r2SCAN meta-GGA gives Li2MgPb intermetallic (P6_3/mmc, #194) a unit cell volume (Z = 2) of 178.9 Å³ and a volume per atom of 22.36 Å³.

MACE-MPA-0 (machine-learned potential) predicts that ilmenite-type CuVO3 (R-3) has a unit cell volume (hexagonal axes) of 315.6 Å³, a number of formula units Z of 6 and a volume per atom of 10.52 Å³.

GGA-PBEsol predicts that FePt4Pd4 intermetallic (I4/mmm, #139) has a unit cell volume of 261.1 Å³ and a number of atoms in the cell of 18.

r²SCAN+D3 gives pentavanadium trisilicide (I4/mcm, #140) a unit cell volume (Z = 4) of 403.5 Å³ and a volume per atom of 12.61 Å³.

r2SCAN meta-GGA predicts that Mg2ZnS2Te (P3m1, #156) has a unit cell volume of 118.6 Å³ and a number of formula units Z of 1.

PET-MAD-S 1.6 (machine-learned potential) predicts that the beryllium zinc sulfide BeZnS2 (Pmc2_1, #26) has a unit cell volume (Z = 2) of 135.4 Å³.

r²SCAN+rVV10 gives the iridium tantalum oxide IrTaO5 (Cmmm, #65) a unit cell volume (Z = 8) of 654.6 Å³.

rigid-ion Morse (force field) predicts that cubic calcium titanium oxide (Pm-3m, #221) has a unit cell volume of 56.97 Å³, a number of formula units Z of 1 and a volume per atom of 11.39 Å³.